DFT results

r2SCAN+D4 run on BiGeTe3 (P-31m) finished: interlayer slip barrier per unit area = 1.64 meV/Å^2, barrier height for layer gliding (at the higher-barrier gap where there are two) = 1.64 meV/Å^2
hybrid DFT (HSE06) run on potassium sodium beryllium oxide (K2Na4Be2O5) (P42/mnm), aluminum-on-beryllium substitution finished: charge-state transition level (+/0) referenced to the VBM = 3.07 eV, charge-state transition level (+/0) under the CBM = 1.07 eV
r2SCAN shifted to the HSE06 gap run on Cu2Ba2Te4O11Br2 (P-1) finished: refractive index n for 589 nm light polarised normal to (001) = 1.94, n(589 nm) at 36° from the a axis = 2.10, index of refraction at 589 nm along a principal axis tilted 54° from b = 2.16
r2SCAN+U run on schafarzikite-type NiSb2O4 finished: T_N = 27 K, T_ord (mean field) = 36 K, Θ_CW = -12 K, energy width of the spin-wave spectrum = 15 meV, maximum spin-wave velocity = 4.0 km/s, spin-wave velocity along the slowest direction = 2.9 km/s; vs expt.: Néel temperature 47 K